Compound; Space group; Case; Method; Complexity factor with 10²⁰ electrons per cm³ at 300 K; Complexity factor with 10²⁰ holes per cm³ at 300 K; Two-signed Seebeck coefficient at 300 K [μV/K]
Na2HgSn; Cmcm, no. 63; temperature: 300, doping: 20; DFT-r2SCAN; 3.4; 7.4; 7